Al3GaS4Te2 [Cm] | DFT-HSE06 | computed band gap 0.84 eV
LaGdS3 [Pnma] | DFT-HSE06 | computed band gap 1.64 eV
BaCoInO4 [Pna21] | r2SCAN+U | computed band gap 1.67 eV
C9H6FeO8 [P-1] | DFT-HSE06 | computed band gap 3.66 eV
barium aluminum ruthenium oxide Ba₅AlRu₂O₁₁ [Pnma, orthorhombic] | DFT-r2SCAN | computed band gap 0.66 eV
Hg₈Cd₇CrTe₈S₈ [P1, triclinic] | DFT-HSE06 | computed band gap 0.37 eV
Mg₂OS [Pmmn, orthorhombic] | DFT-HSE06 | computed band gap 4.36 eV
ordered LaTe₀.₈S₀.₂ [I4/mmm, tetragonal] | r2SCAN+rVV10 | computed band gap 0.00 eV
BiMgVO5 [P21/c] | G0W0 with spin-orbit coupling | computed band gap 5.08 eV
cadmium zinc selenide CdZn₂Se₃ [Cc, monoclinic] | GW (G0W0 from r2SCAN) | computed band gap 2.30 eV
lead mercury sulfide PbHg₄S₅ [I4/mmm, tetragonal], under an applied pressure of 0.5 GPa | DFT-HSE06 | computed band gap 0.00 eV
barium strontium copper oxide BaSrCuO₃ [Pmmm, orthorhombic], (1,1) superlattice | DFT-HSE06 | computed band gap 0.00 eV
Sb₂TeS₂ [R3̄m, rhombohedral] | r2SCAN+rVV10 | computed band gap 0.90 eV
SrLaAlSiO₆ [F4̄3m, cubic] | DFT-HSE06 | computed band gap 5.93 eV
C₁₆H₂₁NO₂ [P2₁, monoclinic] | DFT-HSE06 | computed band gap 4.88 eV
RbHP2O6 [C2/c] | DFT-r2SCAN | computed band gap 6.13 eV